1. LaCu (R-3m): SevenNet-l3i5 (machine-learned potential) unit cell volume (hexagonal axes) 313.2 Å³, number of formula units Z 6
2. SrRhO₆I (P312): HSE06 unit cell volume (9 atoms) 125.4 Å³